Compound & Space group & Theory & Result \\
\hline
Au4TeO5 & I4mm & DFT-PBEsol & cell volume 302.8 Å³; number of atoms in the cell 20; volume per atom 15.14 Å³ \\
CaFe$_3$Mn$_4$O$_{12}$ & R$\bar{3}$ & PBE+U & cell volume (hexagonal axes, Z = 3) 631.2 Å³ \\
Au2O3 & Fdd2 & DFT-PBEsol & cell volume (40 atoms) 524.6 Å³ \\
Zr2InN & P63/mmc & r²SCAN+SOC & cell volume (8 atoms) 139.7 Å³ \\
Mg4La2PtAg & Amm2 & DFT-r2SCAN & cell volume 389.8 Å³; number of atoms in the cell 16 \\
MgInCrO$_4$ & P4$_1$22 & r²SCAN+U & cell volume (28 atoms) 323.1 Å³ \\
BaScSb & P4/nmm & DFT-r2SCAN & cell volume (Z = 2) 199.6 Å³; volume per atom 33.27 Å³ \\
SrMg & Pm-3m & DFT (LDA) & cell volume 67.08 Å³; number of atoms in the cell 2 \\
RhCu & I41/amd & MACE-MPA-0 (machine-learned potential) & cell volume (Z = 4) 105.1 Å³; volume per atom 13.14 Å³ \\
RbZnI$_3$ & C2/m & DFT-r2SCAN & cell volume (20 atoms) 857.4 Å³ \\
Yb5Ge3 & P63/mcm & DFT-r2SCAN & cell volume 413.0 Å³; number of atoms in the cell 16 \\
Sc$_2$BiO$_2$ & I4/mmm & MACE-MPA-0 (machine-learned potential) & cell volume 172.9 Å³; number of atoms in the cell 10; volume per atom 17.29 Å³ \\